When PbCr2O6 (space group P-31m) is calculated with HSE06, the formation energy is -1.35 eV atom⁻¹. We ran r²SCAN+rVV10 on NaCa$_{2}$PbCl$_{8}$ (space group P2/m, #10) and found that its formation energy is -2.08 eV atom⁻¹. We ran PET-OMat-S (machine-learned potential) on CoNi$_{12}$Ag$_{3}$ (space group P4/mmm, #123) and found that its formation energy is 0.17 eV atom⁻¹. We ran r²SCAN on Zn$_{3}$TiSn$_{2}$N$_{6}$ (space group Pmc2$_{1}$, #26) and found that its formation energy is -0.40 eV atom⁻¹.